Q: What does r2SCAN meta-GGA give for SrRh₂InGe in P4/nmm, tetragonal?
A: The resistivity times mean free path along worst axis is 20.7 ×10⁻¹⁶ Ω m².

Task: estimate the r2SCAN+rVV10 shifted to the HSE06 gap result for IOCl in P21/c.
Answer: refractive index at 589 nm (at 19° from c) 1.96, refractive index at 589 nm (along b) 2.50 and refractive index at 589 nm (at 46° from a) 2.65

Q: What does r2SCAN+rVV10 give for Y₄Te₇ in P4̄2m, tetragonal?
A: The shear modulus is 32.2 GPa, the Young's modulus is 82.2 GPa, the Poisson ratio is 0.27, the density is 6.29 g/cm³, the hydrostatic bulk modulus is 60.7 GPa and the universal anisotropy index is 0.12.

Task: estimate the HSE06+BSE result for B-Ta₂O₅ (-0.5% equibiaxial strain in (001)) (remark: doubtful: the reference from which the result counts may be unsound).
Answer: binding energy of the lowest direct exciton 0.526 eV

Task: estimate the HSE06 + SOC result for electrons in CaIn2O4 in Cmcm.
Answer: highest power factor over relaxation time (300 K) 2.1 ×10¹⁰ W/(m K² s), highest power factor over relaxation time (600 K) 5.9 ×10¹⁰ W/(m K² s) and highest power factor over relaxation time (900 K) 11 ×10¹⁰ W/(m K² s)

Task: estimate the r2SCAN with hybrid band edges result for the a-B₀.₇Sr₀.₃O₁.₃₅/4H-SiC heterojunction (remark: a learned potential made the glass).
Answer: hole barrier 3.179 eV

Q: What does r2SCAN meta-GGA give for Ag₂ZnGeSe₃Te in Cm, monoclinic?
A: The volume is 26.2 Å³ per atom.

Q: What does r2SCAN meta-GGA give for the (101̄4) surface plane of ZrV(BO₃)₂ in R3̄, rhombohedral (on: cation) (remark: with the H2O split)?
A: The adsorption energy of H2O on a metal or metalloid ion is -1.54 eV.